Computed values

r2SCAN meta-GGA run on rhombohedral AgF6Ra (R-3m) finished: unscreened plasma energy of free electrons = 1.33 eV, least unscreened plasma energy over polarisations = 1.15 eV, lowest plasmon = 0.91 eV, width of clear window above plasmon = 1.26 eV, sunlight absorbed by an opaque piece = 84 %, daylight through a 10 nm film = 84 %
r2SCAN meta-GGA run on PrPt3B (P4mm) finished: unscreened plasma energy of free electrons = 3.76 eV, lowest plasmon = 14.53 eV, sunlight absorbed by an opaque piece = 41 %, daylight through a 10 nm film = 17 %, width of hyperbolic range = 0.00 eV, mean interband ε2 from 800 to 2500 nm = 30
r2SCAN meta-GGA run on tetragonal CuMnNNi2 (P4/mmm) finished: unscreened plasma energy of free electrons = 2.30 eV, least unscreened plasma energy over polarisations = 2.24 eV, lowest plasmon = 11.98 eV, sunlight absorbed by an opaque piece = 49 %, daylight through a 10 nm film = 32 %, width of hyperbolic range = 0.00 eV
r2SCAN meta-GGA run on monoclinic Ag2La3Sn4 (C2/m) finished: unscreened plasma energy of free electrons = 2.62 eV, least unscreened plasma energy over polarisations = 2.17 eV, lowest plasmon = 12.52 eV, sunlight absorbed by an opaque piece = 49 %, daylight through a 10 nm film = 24 %, width of hyperbolic range = 0.00 eV
r2SCAN meta-GGA run on orthorhombic Ge4Mg3Ni4 (Immm) finished: unscreened plasma energy of free electrons = 4.62 eV, least unscreened plasma energy over polarisations = 4.13 eV, lowest plasmon = 16.90 eV, plasmonic quality −ε1/ε2 at 633 nm = 0.01, sunlight absorbed by an opaque piece = 42 %, daylight through a 10 nm film = 26 %
r2SCAN meta-GGA run on hexagonal Ge7Sr5 (P-62m) finished: unscreened plasma energy of free electrons = 2.41 eV, least unscreened plasma energy over polarisations = 1.21 eV, lowest plasmon = 12.45 eV, sunlight absorbed by an opaque piece = 57 %, daylight through a 10 nm film = 33 %, width of hyperbolic range = 0.00 eV
r2SCAN+rVV10 run on tetragonal AgLa2Sb4 (P-4m2) finished: unscreened plasma energy of free electrons = 4.56 eV, least unscreened plasma energy over polarisations = 1.82 eV, lowest plasmon = 13.75 eV, sunlight absorbed by an opaque piece = 45 %, daylight through a 10 nm film = 42 %, width of hyperbolic range = 0.13 eV
r2SCAN meta-GGA run on tetragonal AsSeSm (P4/nmm) finished: unscreened plasma energy of free electrons = 4.94 eV, least unscreened plasma energy over polarisations = 0.60 eV, lowest plasmon = 17.57 eV, plasmonic quality −ε1/ε2 at 633 nm = 0.18, sunlight absorbed by an opaque piece = 47 %